Simulation summary

CrMn4Ru (space group C2) / r2SCAN / E above hull: 247 meV per atom / cohesive energy Ec: 3.64 eV per atom / total DOS at the Fermi energy: 0.64 per eV per atom / γ_bare: 9.06 mJ/(mol K²) / density ρ: 7.40 g/cm³
Ba2Au2P (space group C2/m) / r²SCAN+rVV10 / E above hull: 87 meV per atom / cohesive energy Ec: 4.02 eV per atom / total DOS at the Fermi energy: 0.47 per eV per atom / γ_bare: 5.50 mJ/(mol K²) / density ρ: 7.99 g/cm³ / formation enthalpy with spin-orbit coupling: -0.888 eV per atom
PdZn (space group C2/m) / r2SCAN / E above hull: 71 meV per atom / cohesive energy Ec: 3.31 eV per atom / total DOS at the Fermi energy: 0.26 per eV per atom / γ_bare: 1.20 mJ/(mol K²) / density ρ: 10.1 g/cm³
Y5Ge3S (space group P63/mcm) / r2SCAN / E above hull: 21 meV per atom / cohesive energy Ec: 5.20 eV per atom / total DOS at the Fermi energy: 0.44 per eV per atom / γ_bare: 9.36 mJ/(mol K²) / density ρ: 5.45 g/cm³